DFT results

compound & symmetry & case & theory & remark & result \\
\hline
NaLi2Sb & Fm-3m, No. 225 & external pressure of 5 GPa & PBEsol & without LO-TO splitting & ω_max(Γ) 352 cm-1 \\
YInSe2 & R-3m, No. 166 & gap: HSE06, wavelength: 589, thickness: 500 & r2SCAN with independent particles and HSE06's gap, at long wavelengths & - & static refractive index in the independent-particle approximation 2.87; long-wavelength birefringence in the independent-particle approximation 0.167 \\